{"compound": "KZn4SbO7", "space_group": "P6_3mc", "method": "r²SCAN", "energy above hull [meV/atom]": 0.0, "cohesive energy [eV/atom]": 3.94, "density [g/cm³]": 5.47, "formation energy with spin-orbit coupling [eV/atom]": -1.698}